{"formula": "LiH2PO4", "sg": "Pna2_1, orthorhombic", "case": "temperature: 300 K", "xc": "DFT-r2SCAN", "cubic force at classical thermal amplitudes (% of harmonic)": 16}
{"formula": "InB5O8(OH)2", "sg": "C2", "case": "at 300 K", "xc": "DFT-r2SCAN", "cubic force at classical thermal amplitudes (% of harmonic)": 11, "four-phonon share of heat-carrying phonon scattering in per cent": 7, "tunnelling contribution as a percentage of thermal conductivity": 3}
{"formula": "CaSr2P2", "sg": "Cmc2_1, orthorhombic", "case": "temperature: 600 K", "xc": "r2SCAN+rVV10", "cubic force at classical thermal amplitudes (% of harmonic)": 24, "four-phonon share of heat-carrying phonon scattering in per cent": 9, "tunnelling contribution as a percentage of thermal conductivity": 20}
{"formula": "TiSnP2O8", "sg": "P2_1/m, monoclinic", "case": "temperature: 300 K", "xc": "DFT-r2SCAN", "cubic force at classical thermal amplitudes (% of harmonic)": 13, "four-phonon share of heat-carrying phonon scattering in per cent": 16, "tunnelling contribution as a percentage of thermal conductivity": 12}
{"formula": "Hf3Ge", "sg": "P4_2/n, tetragonal", "case": "temperature: 600 K", "xc": "DFT-r2SCAN", "cubic force at classical thermal amplitudes (% of harmonic)": 19, "four-phonon share of heat-carrying phonon scattering in per cent": 14, "tunnelling contribution as a percentage of thermal conductivity": 20}
{"formula": "1:2 ordered perovskite Nb2MgBa3O9", "case": "temperature: 300 K", "xc": "DFT-r2SCAN", "cubic force at classical thermal amplitudes (% of harmonic)": 14, "four-phonon share of heat-carrying phonon scattering in per cent": 6, "tunnelling contribution as a percentage of thermal conductivity": 10}
{"formula": "half-Heusler YPdSb", "sg": "F-43m", "case": "at 300 K", "xc": "DFT-r2SCAN", "cubic force at classical thermal amplitudes (% of harmonic)": 16, "four-phonon share of heat-carrying phonon scattering in per cent": 10, "tunnelling contribution as a percentage of thermal conductivity": 1}
{"formula": "Zr3Gd4O12", "sg": "P-1, triclinic", "case": "temperature: 600 K", "xc": "DFT-r2SCAN", "cubic force at classical thermal amplitudes (% of harmonic)": 20, "four-phonon share of heat-carrying phonon scattering in per cent": 7, "tunnelling contribution as a percentage of thermal conductivity": 22}
{"formula": "BeGeAs2", "sg": "I-42d, tetragonal", "case": "temperature: 600 K", "xc": "DFT-r2SCAN", "cubic force at classical thermal amplitudes (% of harmonic)": 21, "four-phonon share of heat-carrying phonon scattering in per cent": 13, "tunnelling contribution as a percentage of thermal conductivity": 1}
{"formula": "ordered ZnSe0.875S0.125", "sg": "F-43m, cubic", "case": "temperature: 600 K", "xc": "DFT-r2SCAN", "cubic force at classical thermal amplitudes (% of harmonic)": 29, "four-phonon share of heat-carrying phonon scattering in per cent": 23}
{"formula": "BiAlCdTe", "sg": "R3m, rhombohedral", "case": "temperature: 300 K", "xc": "r2SCAN+rVV10", "cubic force at classical thermal amplitudes (% of harmonic)": 20, "four-phonon share of heat-carrying phonon scattering in per cent": 28, "tunnelling contribution as a percentage of thermal conductivity": 1}
{"formula": "Zn2P2S6", "sg": "R-3", "case": "at 300 K", "xc": "r2SCAN+rVV10", "cubic force at classical thermal amplitudes (% of harmonic)": 15, "four-phonon share of heat-carrying phonon scattering in per cent": 11, "tunnelling contribution as a percentage of thermal conductivity": 15}
{"formula": "InLuO3", "sg": "P6_3cm, hexagonal", "case": "temperature: 600 K", "xc": "DFT-r2SCAN", "cubic force at classical thermal amplitudes (% of harmonic)": 23, "four-phonon share of heat-carrying phonon scattering in per cent": 8, "tunnelling contribution as a percentage of thermal conductivity": 13}
{"formula": "Zr2LaF11", "sg": "Ibam, orthorhombic", "case": "temperature: 300 K", "xc": "DFT-r2SCAN", "cubic force at classical thermal amplitudes (% of harmonic)": 17, "four-phonon share of heat-carrying phonon scattering in per cent": 29, "tunnelling contribution as a percentage of thermal conductivity": 53}
{"formula": "strontianite (SrCO3)", "sg": "Pnma", "case": "at 600 K", "xc": "DFT-r2SCAN", "cubic force at classical thermal amplitudes (% of harmonic)": 19, "four-phonon share of heat-carrying phonon scattering in per cent": 22}
{"formula": "ordered In0.5Ga0.5N", "sg": "Pmc2_1, orthorhombic", "case": "temperature: 600 K", "xc": "DFT-r2SCAN", "cubic force at classical thermal amplitudes (% of harmonic)": 22, "four-phonon share of heat-carrying phonon scattering in per cent": 11, "tunnelling contribution as a percentage of thermal conductivity": 0.00}